DFT results

Within r2SCAN meta-GGA, CaBi2ZrO6 in P21/c is found to have an average volume per atom of 14.4 Å³ per atom.